At the r2SCANh level, Mg2ZnN2 [P-3m1] shows a theoretical bandgap of 1.98 eV.